Calculated properties

ordered Cs0.5Li0.5Ni6SbO9 (#2) / r2SCAN+U / unit cell volume: 394.7 Å³ / number of atoms in the cell: 34
MgZrZn (#99) / r²SCAN / volume of the unit cell (Z = 2): 116.8 Å³ / volume per atom: 19.46 Å³